[DFT-r2SCAN] SmFe2Ga8 [Pbam]: E above hull = 24 meV per atom, electronic DOS g(EF) = 0.23 per eV per atom, γ_band = 5.9 mJ/(mol K²), density = 7.63 g/cc, total mag. moment w/o 4f contribution = 0.00 μB per formula unit
[DFT-r2SCAN] YMgAu2Al2 [P-3m1]: E above hull = 21 meV per atom, crystal binding energy relative to isolated atoms = 4.00 eV/atom, electronic DOS g(EF) = 0.45 per eV per atom, γ_band = 6.36 mJ/(mol K²), density = 8.01 g/cc, ΔEf with SOC = -0.726 eV/atom
[DFT-r2SCAN] Ag2 La7 Ru2 [Cmmm]: E above hull = 101 meV per atom, crystal binding energy relative to isolated atoms = 4.36 eV/atom, electronic DOS g(EF) = 0.97 per eV per atom, γ_band = 25.1 mJ/(mol K²), density = 6.80 g/cc
[r²SCAN+rVV10] Ba1 Ca3 Ni1 [Pmn21]: E above hull = 54 meV per atom, crystal binding energy relative to isolated atoms = 2.74 eV/atom, electronic DOS g(EF) = 0.64 per eV per atom, γ_band = 7.50 mJ/(mol K²), density = 2.76 g/cc
[DFT-r2SCAN] C2 Cu1 Mn4 Zn1 [P-6m2]: E above hull = 75 meV per atom, crystal binding energy relative to isolated atoms = 4.21 eV/atom, electronic DOS g(EF) = 0.34 per eV per atom, γ_band = 6.48 mJ/(mol K²), density = 6.96 g/cc
[DFT-r2SCAN] V5CrSi2 [P-4m2]: E above hull = 1 meV per atom, crystal binding energy relative to isolated atoms = 5.00 eV/atom, electronic DOS g(EF) = 1.13 per eV per atom, γ_band = 21.28 mJ/(mol K²), density = 6.00 g/cc
[DFT-r2SCAN] Au3 Ba1 Ga1 [P4/nmm]: E above hull = 0.0 meV per atom, crystal binding energy relative to isolated atoms = 3.67 eV/atom, electronic DOS g(EF) = 0.23 per eV per atom, γ_band = 2.70 mJ/(mol K²), density = 11.18 g/cc, ΔEf with SOC = -0.629 eV/atom
[DFT-r2SCAN] Rh1 Ru2 V5 [I4/mmm]: E above hull = 50 meV per atom, crystal binding energy relative to isolated atoms = 5.52 eV/atom, electronic DOS g(EF) = 0.97 per eV per atom, γ_band = 18.24 mJ/(mol K²), density = 8.65 g/cc
[DFT-r2SCAN] Pt3 Rh1 [Cmmm]: E above hull = 18 meV per atom, crystal binding energy relative to isolated atoms = 5.63 eV/atom, electronic DOS g(EF) = 1.42 per eV per atom, γ_band = 13.36 mJ/(mol K²), density = 19.08 g/cc, ΔEf with SOC = -0.011 eV/atom
[DFT-r2SCAN] Ti2BiSb3 [Fmm2]: E above hull = 54 meV per atom, crystal binding energy relative to isolated atoms = 3.56 eV/atom, electronic DOS g(EF) = 0.22 per eV per atom, γ_band = 3.12 mJ/(mol K²), density = 8.31 g/cc, ΔEf with SOC = -0.327 eV/atom
[DFT-r2SCAN] S2 Sn1 Ti1 [P63/mmc]: E above hull = 59 meV per atom, crystal binding energy relative to isolated atoms = 4.55 eV/atom, electronic DOS g(EF) = 0.31 per eV per atom, γ_band = 2.92 mJ/(mol K²), density = 4.55 g/cc, ΔEf with SOC = -1.085 eV/atom
[DFT-r2SCAN] In2 Mn1 Pd8 [C2/m]: E above hull = 57 meV per atom, crystal binding energy relative to isolated atoms = 4.14 eV/atom, electronic DOS g(EF) = 0.38 per eV per atom, γ_band = 9.8 mJ/(mol K²), density = 10.86 g/cc
[DFT-r2SCAN] Ce1 H2 Ni1 Si1 [P63/mmc]: E above hull = 7 meV per atom, crystal binding energy relative to isolated atoms = 4.27 eV/atom, electronic DOS g(EF) = 0.44 per eV per atom, γ_band = 5.20 mJ/(mol K²), density = 6.54 g/cc
[DFT-r2SCAN] Al3 Au6 Ga1 [P21/m]: E above hull = 51 meV per atom, crystal binding energy relative to isolated atoms = 3.69 eV/atom, electronic DOS g(EF) = 0.23 per eV per atom, γ_band = 5.5 mJ/(mol K²), density = 12.73 g/cc, ΔEf with SOC = -0.290 eV/atom
[DFT-r2SCAN] CaPtAl3 [Pnma]: E above hull = 68 meV per atom, crystal binding energy relative to isolated atoms = 4.47 eV/atom, electronic DOS g(EF) = 0.28 per eV per atom, γ_band = 3.30 mJ/(mol K²), density = 5.43 g/cc, ΔEf with SOC = -0.761 eV/atom
[DFT-r2SCAN] Mg1 Sc1 Zn2 [P63/mmc]: E above hull = 36 meV per atom, crystal binding energy relative to isolated atoms = 2.46 eV/atom, electronic DOS g(EF) = 0.34 per eV per atom, γ_band = 3.24 mJ/(mol K²), density = 4.60 g/cc
[DFT-r2SCAN] La3PtO7 [Cmcm]: E above hull = 27 meV per atom, crystal binding energy relative to isolated atoms = 6.15 eV/atom, electronic DOS g(EF) = 0.40 per eV per atom, γ_band = 10.3 mJ/(mol K²), density = 7.52 g/cc, ΔEf with SOC = -2.768 eV/atom
[DFT-r2SCAN] B1 Co1 Mn1 [Fmmm]: E above hull = 152 meV per atom, crystal binding energy relative to isolated atoms = 4.94 eV/atom, electronic DOS g(EF) = 0.35 per eV per atom, γ_band = 2.49 mJ/(mol K²), density = 7.58 g/cc
[DFT-r2SCAN] Fe2 Pt1 Rh1 [P4/mmm]: E above hull = 31 meV per atom, crystal binding energy relative to isolated atoms = 5.37 eV/atom, electronic DOS g(EF) = 0.55 per eV per atom, γ_band = 5.20 mJ/(mol K²), density = 12.56 g/cc, ΔEf with SOC = -0.248 eV/atom
[r²SCAN+rVV10] Ga1 Sn4 Te5 [Immm]: E above hull = 55 meV per atom, crystal binding energy relative to isolated atoms = 3.20 eV/atom, electronic DOS g(EF) = 0.34 per eV per atom, γ_band = 8.1 mJ/(mol K²), density = 6.49 g/cc, ΔEf with SOC = -0.245 eV/atom
[DFT-r2SCAN] Hf2Ir3Al9 [Cmcm]: E above hull = 0.0 meV per atom, crystal binding energy relative to isolated atoms = 5.57 eV/atom, electronic DOS g(EF) = 0.09 per eV per atom, γ_band = 2.9 mJ/(mol K²), density = 8.94 g/cc, ΔEf with SOC = -0.818 eV/atom
[r²SCAN+rVV10] Pu2 Se6 Tl3 V1 [C2/m]: E above hull = 28 meV per atom, crystal binding energy relative to isolated atoms = 4.14 eV/atom, electronic DOS g(EF) = 0.27 per eV per atom, γ_band = 7.8 mJ/(mol K²), density = 8.20 g/cc, ΔEf with SOC = -1.129 eV/atom
[DFT-r2SCAN] Ag5Cu2F12 [C2/m]: E above hull = 29 meV per atom, crystal binding energy relative to isolated atoms = 3.17 eV/atom, electronic DOS g(EF) = 0.35 per eV per atom, γ_band = 15.8 mJ/(mol K²), density = 5.74 g/cc
[DFT-r2SCAN] Ga1 Ir4 Nb3 [P4/mmm]: E above hull = 35 meV per atom, crystal binding energy relative to isolated atoms = 6.93 eV/atom, electronic DOS g(EF) = 0.63 per eV per atom, γ_band = 11.84 mJ/(mol K²), density = 15.13 g/cc, ΔEf with SOC = -0.583 eV/atom